DFT results

* Mg3MoN4 [Pmn21], Mo vacancy, in equilibrium with the phases into which the crystal would decompose: r2SCAN with HSE06 band edges (remark: further charges may be stable) defect formation energy ΔHD,q (q = +4, EF = EV) 2.73 eV, defect formation energy ΔHD,q (q = +3, EF = EV) 2.69 eV, defect formation energy ΔHD,q (q = +2, EF = EV) 2.77 eV, defect formation energy ΔHD,q (q = +1, EF = EV) 4.77 eV, defect formation energy ΔHD,q (q = 0, EF = EV) 7.47 eV, defect formation energy ΔHD,q (q = -1, EF = EV) 10.76 eV
* Ga2SbSe4 [P4/nnc, no. 126], Va_{Se}, under the most favorable growth conditions for the defect: r2SCAN+rVV10 with HSE06 band edges defect formation energy ΔHD,q (q = -4, EF = EV) 9.30 eV
* C3KN3O4 [C2/m, no. 12], Va_{K}, in equilibrium with the competing phases the host would decompose into: r2SCAN with HSE06 band edges (remark: further charges may be stable) defect formation energy ΔHD,q (q = -1, EF = EV) 2.58 eV
* AlGa2Sb3 [I-4m2, no. 119], Mg_{Ga}, under the most favorable growth conditions for the defect: r2SCAN+rVV10 with HSE06 band edges defect formation energy ΔHD,q (q = 0, EF = EV) 0.91 eV, defect formation energy ΔHD,q (q = -1, EF = EV) 0.93 eV
* Al2Cs3Sb3 [P21/m, no. 11], Sn_{Sb}, 2e position (0.32, 0.25, 0.46), grown under conditions most conducive to this defect: r2SCAN+rVV10 with HSE06 band edges defect formation energy ΔHD,q (q = +1, EF = EV) 0.34 eV, defect formation energy ΔHD,q (q = 0, EF = EV) 0.71 eV, defect formation energy ΔHD,q (q = -1, EF = EV) 1.20 eV
* zinc-blende InAs [F-43m], Se on As's site, in the growth that favours it most: r2SCAN+rVV10 with HSE06 band edges (remark: further charges may be stable) defect formation energy ΔHD,q (q = +1, EF = EV) -0.48 eV, defect formation energy ΔHD,q (q = 0, EF = EV) -0.05 eV
* alpha-potassium hydrogen difluoride, H_{i}, under the most favorable growth conditions for the defect: r2SCAN with HSE06 band edges defect formation energy ΔHD,q (q = +1, EF = EV) -3.52 eV, defect formation energy ΔHD,q (q = 0, EF = EV) 3.36 eV, defect formation energy ΔHD,q (q = -1, EF = EV) 8.58 eV
* La3BO3N2 [Pnma], S on N's site, site 4c at 0.23 0.25 0.53, in the growth that favours it most: r2SCAN with HSE06 band edges (remark: further charges may be stable) defect formation energy ΔHD,q (q = 0, EF = EV) 2.81 eV
* PRuS [P21/c, no. 14], Se_{S}, under the most favorable growth conditions for the defect: r2SCAN with HSE06 band edges defect formation energy ΔHD,q (q = 0, EF = EV) 0.63 eV, defect formation energy ΔHD,q (q = -1, EF = EV) 2.16 eV, defect formation energy ΔHD,q (q = -2, EF = EV) 3.62 eV
* zinc telluride [P63mc, no. 186], H_{i}, under the most favorable growth conditions for the defect: r2SCAN+rVV10 with HSE06 band edges defect formation energy ΔHD,q (q = +1, EF = EV) 1.33 eV, defect formation energy ΔHD,q (q = -1, EF = EV) 3.25 eV
* 2H-molybdenum disulphide, F_{S}, under the most favorable growth conditions for the defect: r2SCAN+rVV10 with HSE06 band edges (remark: The perfect crystal gains by a distortion that a defect or a carrier set off in another calculation, so it is probably unstable at 0 K, and these numbers are for the undistorted form) defect formation energy ΔHD,q (q = +1, EF = EV) 0.66 eV, defect formation energy ΔHD,q (q = 0, EF = EV) 1.37 eV, defect formation energy ΔHD,q (q = -1, EF = EV) 2.71 eV
* In2P2Sr [P63/mmc, no. 194], Va_{P}, under the most favorable growth conditions for the defect: r2SCAN+rVV10 with HSE06 band edges defect formation energy ΔHD,q (q = +1, EF = EV) 1.71 eV, defect formation energy ΔHD,q (q = 0, EF = EV) 1.91 eV, defect formation energy ΔHD,q (q = -1, EF = EV) 2.32 eV, defect formation energy ΔHD,q (q = -2, EF = EV) 3.19 eV, defect formation energy ΔHD,q (q = -3, EF = EV) 4.27 eV
* LN-type zinc metatitanate, Zn_{Ti}, under the most favorable growth conditions for the defect: r2SCAN with HSE06 band edges defect formation energy ΔHD,q (q = +1, EF = EV) 2.95 eV, defect formation energy ΔHD,q (q = -1, EF = EV) 4.32 eV, defect formation energy ΔHD,q (q = -2, EF = EV) 5.14 eV